Simulation summary

hexagonal CuMg3Y2 in P6_3/mmc, No. 194; r2SCAN; width of the hyperbolic region: 0.00 eV; ⟨ε2^inter⟩ (800–2500 nm): 44
orthorhombic Zn3AuBa4 in Pmm2, No. 25; r2SCAN; width of the hyperbolic region: 0.00 eV; ⟨ε2^inter⟩ (800–2500 nm): 30
tetragonal LaCa3Si8 in P-4m2, No. 115; r2SCAN; width of the hyperbolic region: 0.00 eV; ⟨ε2^inter⟩ (800–2500 nm): 34
tetragonal Ag2RhY in P4/mmm, No. 123; r2SCAN; width of the hyperbolic region: 0.00 eV; ⟨ε2^inter⟩ (800–2500 nm): 32
tetragonal Mg11Y in I4_1/amd, No. 141; r2SCAN; width of the hyperbolic region: 0.00 eV; ⟨ε2^inter⟩ (800–2500 nm): 77
rhombohedral Y4S3 in R-3m, No. 166; r2SCAN+rVV10; width of the hyperbolic region: 0.00 eV; ⟨ε2^inter⟩ (800–2500 nm): 42
orthorhombic WNbTa in Fmm2, No. 42; r2SCAN; width of the hyperbolic region: 0.00 eV; ⟨ε2^inter⟩ (800–2500 nm): 25
monoclinic TiBiS2 in P2/c, No. 13; r2SCAN; width of the hyperbolic region: 0.00 eV; ⟨ε2^inter⟩ (800–2500 nm): 21
orthorhombic Au4Ag3Ca2 in Fmmm, No. 69; r2SCAN; width of the hyperbolic region: 0.00 eV; ⟨ε2^inter⟩ (800–2500 nm): 44
tetragonal SnRh5As in P4/mmm, No. 123; r2SCAN; width of the hyperbolic region: 0.00 eV; ⟨ε2^inter⟩ (800–2500 nm): 48
rhombohedral AlAu4Mg2Y in R-3m, No. 166; r2SCAN; width of the hyperbolic region: 0.00 eV; ⟨ε2^inter⟩ (800–2500 nm): 43
tetragonal SnPd4Ba2Sb3 in P-4m2, No. 115; r2SCAN; width of the hyperbolic region: 0.00 eV; ⟨ε2^inter⟩ (800–2500 nm): 27